C17H19MnO2 in P-1 by r2SCAN+rVV10 -> field gradient Vzz (Mn) -4.69 ×10²¹ V/m², field gradient's asymmetry (Mn) 0.14, quadrupole coupling size (Mn) 37.5 MHz, highest NQR line (Mn) 11.2 MHz
Mg3InTe4 in I-42m by r2SCAN+rVV10 -> field gradient Vzz (In) -0.13 ×10²¹ V/m², field gradient's asymmetry (In) 0.00, quadrupole coupling size (In) 2.47 MHz, highest NQR line (In) 0.412 MHz, field gradient Vzz (Te) 12.5 ×10²¹ V/m², field gradient's asymmetry (Te) 0.20
AgCuPSe4 in I-4 by r2SCAN+rVV10 -> field gradient Vzz (Ag) 2.54 ×10²¹ V/m², field gradient's asymmetry (Ag) 0.00, field gradient Vzz (Cu) -1.32 ×10²¹ V/m², field gradient's asymmetry (Cu) 0.00, quadrupole coupling size (Cu) 7.03 MHz, highest NQR line (Cu) 3.52 MHz
BiAl₂BO₆ in C2/c, no. 15 by r²SCAN -> field gradient Vzz (Bi) -29.2 ×10²¹ V/m², field gradient's asymmetry (Bi) 0.60, quadrupole coupling size (Bi) 298 MHz, highest NQR line (Bi) 48.1 MHz, field gradient Vzz (Al) 3.25 ×10²¹ V/m², field gradient's asymmetry (Al) 0.29
RbBa<sub>2</sub>IO<sub>6</sub> in R-3, rhombohedral by r²SCAN -> field gradient Vzz (Rb) 4.95 ×10²¹ V/m², field gradient's asymmetry (Rb) 0.00, quadrupole coupling size (Rb) 16.0 MHz, highest NQR line (Rb) 7.99 MHz, field gradient Vzz (Ba) 6.86 ×10²¹ V/m², field gradient's asymmetry (Ba) 0.00
DyAuSn in P63mc by r²SCAN -> field gradient Vzz (Sn) 9.52 ×10²¹ V/m², field gradient's asymmetry (Sn) 0.00
C16H18FNO2 in C2 by r2SCAN+rVV10 -> field gradient Vzz (N) 3.13 ×10²¹ V/m², field gradient's asymmetry (N) 0.19, quadrupole coupling size (N) 1.55 MHz, highest NQR line (N) 1.24 MHz, field gradient Vzz (F) 27.1 ×10²¹ V/m², field gradient's asymmetry (F) 0.15
ordered K<sub>1.5</sub>Na<sub>0.5</sub>NpS<sub>3</sub> in C2/m, monoclinic by r2SCAN+rVV10 -> field gradient Vzz (Na) 0.39 ×10²¹ V/m², field gradient's asymmetry (Na) 0.28, quadrupole coupling size (Na) 0.972 MHz, highest NQR line (Na) 0.492 MHz
C<sub>14</sub>H<sub>13</sub>N<sub>3</sub>O<sub>3</sub>S in P2<sub>1</sub>, monoclinic by r2SCAN+rVV10 -> field gradient Vzz (S) 1.90 ×10²¹ V/m², field gradient's asymmetry (S) 0.66, quadrupole coupling size (S) 3.18 MHz, highest NQR line (S) 1.70 MHz
indium tin antimonide InSnSb in P6<sub>3</sub>mc, hexagonal by r2SCAN+rVV10 -> field gradient Vzz (Sb) 1.13 ×10²¹ V/m², field gradient's asymmetry (Sb) 0.00, quadrupole coupling size (Sb) 14.9 MHz, highest NQR line (Sb) 4.47 MHz
CaGe2Br6 in C2/m by r2SCAN+rVV10 -> field gradient Vzz (Ca) 0.70 ×10²¹ V/m², field gradient's asymmetry (Ca) 0.46, quadrupole coupling size (Ca) 0.688 MHz, highest NQR line (Ca) 0.144 MHz, field gradient Vzz (Ge) 0.71 ×10²¹ V/m², field gradient's asymmetry (Ge) 0.23
manganese oxide Mn<sub>3</sub>O<sub>4</sub> in I4<sub>1</sub>/a, tetragonal by r2SCAN+U -> field gradient Vzz (O) -4.33 ×10²¹ V/m², field gradient's asymmetry (O) 0.25, quadrupole coupling size (O) 2.68 MHz, highest NQR line (O) 0.795 MHz
Cr2RhB2 in Immm by r²SCAN -> field gradient Vzz (B) -0.49 ×10²¹ V/m², field gradient's asymmetry (B) 0.07, quadrupole coupling size (B) 0.478 MHz, highest NQR line (B) 0.239 MHz
TaVRhPt in Pmmm by r²SCAN -> field gradient Vzz (V) 0.66 ×10²¹ V/m²
aluminum chromium oxide AlCrO<sub>3</sub> in R-3, rhombohedral by r2SCAN+U -> field gradient Vzz (Cr) -0.45 ×10²¹ V/m², field gradient's asymmetry (Cr) 0.00, quadrupole coupling size (Cr) 1.62 MHz, highest NQR line (Cr) 0.811 MHz, field gradient Vzz (Al) 0.63 ×10²¹ V/m², field gradient's asymmetry (Al) 0.00
3R-CaGe<sub>2</sub> by r²SCAN -> field gradient Vzz (Ca) -1.49 ×10²¹ V/m², field gradient's asymmetry (Ca) 0.00, quadrupole coupling size (Ca) 1.47 MHz, highest NQR line (Ca) 0.316 MHz, field gradient Vzz (Ge) -8.30 ×10²¹ V/m², field gradient's asymmetry (Ge) 0.00
Ca2Ni6GeC in R-3m by r²SCAN -> field gradient Vzz (C) 0.28 ×10²¹ V/m², field gradient's asymmetry (C) 0.00
Nb<sub>2</sub>Rh<sub>3</sub>Pd<sub>3</sub> intermetallic in Pmmm, orthorhombic by r²SCAN -> field gradient Vzz (Nb) 0.49 ×10²¹ V/m², field gradient's asymmetry (Nb) 0.78, quadrupole coupling size (Nb) 3.79 MHz, highest NQR line (Nb) 0.599 MHz
thallium antimonide TlSb in C2/m, monoclinic by r2SCAN+rVV10 -> field gradient Vzz (Tl) -5.81 ×10²¹ V/m², field gradient's asymmetry (Tl) 0.49, field gradient Vzz (Sb) -19.0 ×10²¹ V/m², field gradient's asymmetry (Sb) 0.36, quadrupole coupling size (Sb) 249 MHz, highest NQR line (Sb) 73.0 MHz
Ce₂PuN₂Te₂ in C2/m, no. 12 by r²SCAN -> field gradient Vzz (N) 0.59 ×10²¹ V/m², field gradient's asymmetry (N) 0.88, quadrupole coupling size (N) 0.293 MHz, highest NQR line (N) 0.284 MHz, field gradient Vzz (Te) 3.57 ×10²¹ V/m², field gradient's asymmetry (Te) 0.18
potassium copper plutonium chloride KCuPuCl<sub>6</sub> in P-1, triclinic by r2SCAN+U+rVV10 -> field gradient Vzz (Cu) -5.69 ×10²¹ V/m², field gradient's asymmetry (Cu) 0.04, quadrupole coupling size (Cu) 30.3 MHz, highest NQR line (Cu) 15.1 MHz
zirconium titanium oxide Zr<sub>2</sub>TiO<sub>6</sub> in P4<sub>2</sub>/mnm, tetragonal by r²SCAN -> field gradient Vzz (Zr) 6.63 ×10²¹ V/m², field gradient's asymmetry (Zr) 0.73, quadrupole coupling size (Zr) 28.2 MHz, highest NQR line (Zr) 7.81 MHz, field gradient Vzz (Ti) -2.22 ×10²¹ V/m², field gradient's asymmetry (Ti) 0.10
MgAg<sub>12</sub>In<sub>6</sub> intermetallic in R-3, rhombohedral by r²SCAN -> field gradient Vzz (Mg) 1.94 ×10²¹ V/m², field gradient's asymmetry (Mg) 0.00, quadrupole coupling size (Mg) 9.35 MHz, highest NQR line (Mg) 2.80 MHz, field gradient Vzz (In) 8.34 ×10²¹ V/m², field gradient's asymmetry (In) 0.34
NbRh3 in P63/mmc by r²SCAN -> field gradient Vzz (Nb) -2.29 ×10²¹ V/m², field gradient's asymmetry (Nb) 0.00, quadrupole coupling size (Nb) 17.7 MHz, highest NQR line (Nb) 2.96 MHz, field gradient Vzz (Rh) 3.87 ×10²¹ V/m², field gradient's asymmetry (Rh) 0.73
Mg<sub>2</sub>RhPd intermetallic in P4/mmm, tetragonal by r²SCAN -> field gradient Vzz (Mg) 0.52 ×10²¹ V/m², field gradient's asymmetry (Mg) 0.70, quadrupole coupling size (Mg) 2.52 MHz, highest NQR line (Mg) 0.700 MHz, field gradient Vzz (Rh) -1.72 ×10²¹ V/m², field gradient's asymmetry (Rh) 0.00
LaNi<sub>2</sub>Sn<sub>2</sub> intermetallic in P2<sub>1</sub>/m, monoclinic by r²SCAN -> field gradient Vzz (La) 3.99 ×10²¹ V/m², field gradient's asymmetry (La) 0.06, quadrupole coupling size (La) 19.9 MHz, highest NQR line (La) 4.26 MHz
Zr<sub>2</sub>Te<sub>2</sub>Se in P-3m1, trigonal by r2SCAN+rVV10 -> field gradient Vzz (Zr) -2.31 ×10²¹ V/m², field gradient's asymmetry (Zr) 0.00, quadrupole coupling size (Zr) 9.82 MHz, highest NQR line (Zr) 2.95 MHz, field gradient Vzz (Te) -4.74 ×10²¹ V/m², field gradient's asymmetry (Te) 0.00
orthorhombic BiF<sub>3</sub> by r²SCAN -> field gradient Vzz (Bi) 8.16 ×10²¹ V/m², field gradient's asymmetry (Bi) 0.71, quadrupole coupling size (Bi) 83.3 MHz, highest NQR line (Bi) 13.3 MHz
C7H7NS4W in P-1 by r2SCAN+rVV10 -> field gradient Vzz (N) -4.21 ×10²¹ V/m², field gradient's asymmetry (N) 0.27, quadrupole coupling size (N) 2.08 MHz, highest NQR line (N) 1.70 MHz, field gradient Vzz (W) 18.3 ×10²¹ V/m², field gradient's asymmetry (W) 0.57
KCu2VSe4 in Ama2 by r²SCAN -> field gradient Vzz (K) -0.64 ×10²¹ V/m², field gradient's asymmetry (K) 0.11, quadrupole coupling size (K) 0.928 MHz, highest NQR line (K) 0.465 MHz, field gradient Vzz (V) -0.69 ×10²¹ V/m², field gradient's asymmetry (V) 0.30
Ba3Zn2Al2 in Pbcm by r²SCAN -> field gradient Vzz (Zn) 6.15 ×10²¹ V/m², field gradient's asymmetry (Zn) 0.31, quadrupole coupling size (Zn) 18.2 MHz, highest NQR line (Zn) 5.34 MHz
CeAuN in P4/nmm by r²SCAN -> field gradient Vzz (N) 0.43 ×10²¹ V/m², field gradient's asymmetry (N) 0.00, quadrupole coupling size (N) 0.214 MHz, highest NQR line (N) 0.161 MHz